Simulation summary

Compound & Space group & Functional & Result \\
\hline
Sr3NBi & P63/mmc & DFT-LDA & unit cell volume (10 atoms) 275.3 Å³ \\
rhombohedral neodymium bromide (NdBr3) & R-3 & r2SCAN+rVV10 & unit cell volume (hexagonal axes, 24 atoms) 897.6 Å³; volume per atom 37.40 Å³ \\
MgSc2HfO6 & R3 & r2SCAN+rVV10 & unit cell volume (hexagonal axes) 344.7 Å³; number of atoms in the cell 30 \\
trigonal Ga4Te2SeS & P3m1 & DFT-LDA & unit cell volume 205.6 Å³; number of formula units Z 1 \\
orthorhombic IrV2O7 & Pnma & r2SCAN+rVV10 & unit cell volume 409.2 Å³; number of formula units Z 4; volume per atom 10.23 Å³ \\
monoclinic Sr4CdSnP2As2 & Pm & HSE & unit cell volume (Z = 1) 308.0 Å³ \\
tetragonal V5IrSi2 & P-4m2 & GGA-PBEsol & unit cell volume 100.8 Å³; number of formula units Z 1 \\
PdAl3 & Pnma & PET-OMAD-S (machine-learned potential) & unit cell volume 258.1 Å³; number of atoms in the cell 16 \\
V5Ge3 & I4/mcm & r²SCAN & unit cell volume (32 atoms) 442.9 Å³ \\
cubic holmium monosulfide (HoS) & Fm-3m & GGA-PBE & unit cell volume 165.4 Å³; number of formula units Z 4 \\
Mo3Sb7 & Im-3m & revPBE+D3 & unit cell volume (40 atoms) 848.4 Å³; volume per atom 21.21 Å³ \\
orthorhombic Ba2MnInS5 & Cmc21 & r2SCAN+rVV10 & unit cell volume (36 atoms) 901.4 Å³ \\
orthorhombic Ti3Ta2NbFe3Ru3 & Cmm2 & r2SCAN+rVV10 & unit cell volume (Z = 2) 344.8 Å³; volume per atom 14.37 Å³ \\
rhombohedral Ta3NbSe8 & R-3m & BEEF-vdW & unit cell volume (hexagonal axes) 871.2 Å³; number of formula units Z 3 \\
hexagonal molybdenum dinitride (MoN2) & P63/mmc & GGA-PBEsol & unit cell volume (Z = 2) 55.69 Å³; volume per atom 9.282 Å³ \\
LiInO2 & I41/amd & GGA-PBE & unit cell volume 181.9 Å³; number of atoms in the cell 16; volume per atom 11.37 Å³ \\
hexagonal Ni3AuSn2 & P6/mmm & DFT-LDA & unit cell volume 94.50 Å³; number of formula units Z 1 \\
SrLa2AlC & P4/mmm & optB86b-vdW & unit cell volume 141.0 Å³; number of atoms in the cell 5; volume per atom 28.20 Å³ \\
rock-salt calcium sulfide & - & optB88-vdW & unit cell volume (Z = 4) 183.4 Å³ \\
monoclinic MgV2O4 & Cm & r2SCAN+U & unit cell volume 298.5 Å³; number of atoms in the cell 28; volume per atom 10.66 Å³ \\
trigonal CrHfAs2 & P-3m1 & HSE & unit cell volume (4 atoms) 74.42 Å³ \\
hexagonal W2Fe3Co & P63/mmc & r²SCAN & unit cell volume (12 atoms) 152.4 Å³ \\
GdNi4Si & Cmmm & GGA-PBEsol & unit cell volume 158.8 Å³; number of atoms in the cell 12 \\
rhombohedral In2Al5P4As3 & R3m & GAM & unit cell volume (hexagonal axes) 986.7 Å³; number of atoms in the cell 42 \\